Formula & Symmetry & Functional & Result \\
\hline
RhAsSe & R$\bar{3}$, no. 148 & r2SCAN+rVV10 & cell volume V (hexagonal axes, 72 atoms) 1264 Å³ \\
wurtzite cadmium selenide & P6$_{3}$mc, no. 186 & GGA-PBEsol & unit-cell volume (Z = 2) 113.0 Å³ \\